Simulation summary

Formula & Symmetry & System & Functional & Remark & Result & measured \\
\hline
V$_2$Pt$_9$Au & No. 123 & - & DFT (r2SCAN) & - & mean Bader effective charge Q$_B$ of V 1.44 e; mean Bader effective charge Q$_B$ of Pt -0.32 e; mean Bader effective charge Q$_B$ of Au -0.01 e & - \\
Sc$_2$Ag$_3$Sn$_3$ & No. 47 & - & DFT (r2SCAN) & - & number of electrons in occupied 5p states per Sn atom 3.0; barycentre of the filled part of the Sn 5p band referenced to the Fermi energy -3.05 eV & - \\
BaBi$_2$Se$_4$ & No. 63 & - & r2SCAN+rVV10 & - & convex hull distance ΔE$_{hull}$ 39 meV per atom; E$_{coh}$ 3.59 eV atom⁻¹; mass density 6.77 g cm⁻³; DFT+SOC formation energy -0.918 eV atom⁻¹ & - \\
PdAu6Sn & Amm2 & 119Sn Mössbauer spectrum & DFT (r2SCAN) & - & chemical isomer shift of tin relative to SnO$_2$ or CaSnO$_3$ 2.00 mm/s; ΔE$_Q$(Sn) 0.70 mm/s; principal component of the electric field gradient at the tin site -8.16 ×10²¹ V/m²; asymmetry parameter of the electric field gradient at Sn 0.45 & - \\
InSiSe3 & P-31m & In vacancy & r2SCAN+rVV10 with HSE06 band edges & further charges may be stable & (-2/-3) level relative to the valence band maximum 1.33 eV; (-2/-3) level's depth below the conduction band minimum 0.31 eV & - \\
glassy 55Al$_2$O$_3$-45B$_2$O$_3$ (mol%) & - & - & r2SCAN+rVV10 & a learned potential made the glass; this method failed its lab check; its conductivities tend to be low & κ$_{AF}$(600 K) 1.25 W/mK & - \\
magnesium telluride & No. 166 & - & r2SCAN and r2SCAN+rVV10 & - & highest polar LO phonon frequency 298 cm⁻¹ & MgTe (phase not stated): zone-centre LO phonon = 292 cm⁻¹ (300 K, Raman spectroscopy) \\
CsN$_{20}$Si$_8$Ta$_8$ & #187 & - & r2SCAN+rVV10 & the magnetic order is undecided & maximum magnetic moment on an individual atom 0.06 μ_B; μ_0M_s 0.04 T; unsigned degree of spin polarisation at E$_F$ 63 % & - \\
Sr3Pm2PuN6 & C2/m & - & DFT (r2SCAN) & 4f levels left out & computed VBM–CBM gap 0.4 eV & - \\
Ni$_3$C(01$\bar{1}$2) deposited on rhombohedral Ga$_2$O$_3$(10$\bar{1}$1) & - & - & r2SCAN+rVV10 & - & shortest distance across the interface 1.86 Å; interface dipole -1.02 eV & - \\
barium orthoborate & No. 58 & - & DFT (r2SCAN) & - & mean Bader effective charge Q$_B$ of Ba 1.61 e; mean Bader effective charge Q$_B$ of B 2.39 e; mean Bader effective charge Q$_B$ of O -1.60 e & - \\
Mg$_2$MnNi$_2$ & No. 71 & - & DFT (r2SCAN) & - & NN Ni–Ni separation 2.29 Å; shortest Mn–Ni distance 2.41 Å; shortest Mg–Ni distance 2.66 Å & - \\